Calculated properties

With r2SCAN, we obtain for PtRu2Hf3 in P4/mmm, tetragonal an unscreened Drude ħω_p of 5.10 eV, a lowest principal unscreened plasma frequency of 4.68 eV, an energy of the lowest plasmon mode of 12.69 eV, a Q_LSP (−ε′/ε″) at 633 nm of 0.09, a solar absorptance α_s (opaque) of 43 % and a luminous transmittance T_lum for a 10 nm thin film of 32 %. Calculations on CsCr(SO4)2 in C2/m with r2SCAN+U, with HSE06's ε∞ yield a top of the phonon spectrum at Γ with the LO–TO correction applied of 1278 cm-1. Calculations on VBa2S4 in P2_1/m, monoclinic with PET-OMat-S (machine-learned potential) yield an atomic volume of 28.5 Å³ per atom. With the study of adsorption in HSE06 (starting from r2SCAN's structures), we obtain for a NaSCN(011) slab in Pnma, orthorhombic an E_ad of H using HSE06 of 1.40 eV. With r2SCAN+rVV10, we obtain for MoTe2 in Pmn21 a free-carrier plasma frequency of 1.04 eV, an rms electron group velocity at E_F of 2.20 ×10⁵ m/s, a ρ·λ of 112 ×10⁻¹⁶ Ω m², a lowest plasma frequency ω_p of 0.85 eV, a largest intraband plasma frequency of 1.18 eV and a ρλ product along the best axis of 98.2 ×10⁻¹⁶ Ω m². Calculations on Ag2NiPd9 in P4/mmm, tetragonal with PBEsol yield a ρ of 11.73 g/cm^3, a mean distance to the closest neighbouring atom of 2.703 Å, an a-axis length of 3.884 Å, a c-axis lattice parameter of 11.56 Å and an avg. NN distance at the Ag site (12 neighbors) of 2.765 Å. Calculations on Sr2HfZrO6 in Fm-3m with r2SCAN (remark: has imaginary modes) yield an electronic contribution to the dielectric constant of 4.14, a refractive index (RI) of 2.03, a birefringence magnitude of 0.000, a below-bandgap Fresnel reflectance of 0.116, an electronic part of the polarisability (α_el) of 17.2 Å³ per formula unit and a max. polar LO freq. of 762 cm-1. Calculations on PdNiPt10 in P2/m, monoclinic with PET-OMat-S (machine-learned potential) yield an atomic volume of 15.4 Å³ per atom. With r2SCAN, we obtain for Mn4Pd2Ge3 in Amm2 a ρ of 7.75 g/cm^3, a cohesion energy of 3.96 eV/atom and a N(E_F) of 0.452 per eV per atom. Calculations on CaO with r2SCAN yield an average vibrational frequency of the calcium atoms of 240 cm-1 and an average vibrational frequency of the oxygen atoms of 349 cm-1. Calculations on HfBaAs2O8 in P-3m1, trigonal (at the lattice parameters of BaHfP2O8) with SCAN yield a k at 589 nm of 0.000. Calculations on LaIr4Zn8 in I4/mmm with r2SCAN yield a R(450 nm) of 44 %, a R(550 nm) of 42 %, a R(633 nm) of 54 % and a R(650 nm) of 57 %.